Simulation summary

compound	theory	remark	insulator density [g/cm³]	insulator's optical permittivity
amorphous Si0.8B0.2O1.9 on 4H-SiC	r²SCAN	a learned potential made the glass	2.177	2.142
GaN covered by amorphous Hf0.5Si0.5O1.22N0.52	r²SCAN	a learned potential made the glass	6.02	3.73
Ge covered by amorphous Si0.6Sc0.4O1.8	r²SCAN	a learned potential made the glass; this method failed its lab check	2.682	2.716
GaN covered by amorphous Y0.7Ti0.3O1.41N0.16	r²SCAN	a learned potential made the glass	4.615	4.257
amorphous Zr0.6Al0.4O1.8 on monolayer WS2	r²SCAN	a learned potential made the glass; this method failed its lab check	4.509	3.832
ML WS2 covered by amorphous Ta0.8Y0.2O2.3	r²SCAN	a learned potential made the glass; this method failed its lab check	7.007	3.989
ML MoS2 covered by amorphous Al2Zn2O5	r²SCAN	a learned potential made the glass; this method failed its lab check	3.774	2.977
GaN covered by amorphous Si2Tb2O7	r²SCAN	a learned potential made the glass	5.251	2.980
amorphous Si0.9Mg0.1O1.9 on SiGe3	r²SCAN	a learned potential made the glass; this method failed its lab check	2.335	2.215
GaN covered by amorphous LaO0.91N0.39	r²SCAN	a learned potential made the glass	5.761	4.998
GaN covered by amorphous In0.6Hf0.4O1.7	r²SCAN	a learned potential made the glass	7.683	4.185
amorphous Zr0.7Sr0.3O1.24N0.31 on GaN	r²SCAN	a learned potential made the glass	4.876	4.423
4H-SiC covered by amorphous Y0.6La0.4O1.5	r²SCAN	a learned potential made the glass	5.315	3.901